{"formula": "ZrTi3Te8", "sg": "R-3m", "case": "-1.5% uniaxial strain along [1-100]", "xc": "r2SCAN+D3(BJ)", "strain averaged over the two transverse directions [%]": 0.350}
{"formula": "Pb4CdS4Se", "sg": "R3m", "case": "[11-20] axis strained uniaxially by +0.75%", "xc": "r²SCAN", "strain averaged over the two transverse directions [%]": -0.252}
{"formula": "Pd2Si", "sg": "P-62m", "case": "+1.5% uniaxial strain along [11-20]", "xc": "r²SCAN", "strain averaged over the two transverse directions [%]": -0.664}
{"formula": "Al3Cr", "sg": "I4/mmm", "case": "[001] axis strained uniaxially by +1%", "xc": "GGA-PBEsol", "remark": "not the ground state", "strain averaged over the two transverse directions [%]": -0.217}